Task: estimate the r2SCAN+U+rVV10 result for KSn$_{2}$VCl$_{8}$ in P$\bar{1}$.
Answer: effective mass of holes at an angle of 21° to [11$\bar{1}$] 2.0 m_0, effective mass of holes at an angle of 9° to [111] 3.2 m_0 and m$_{h}$ at 25° to the (100) plane normal 7.3 m_0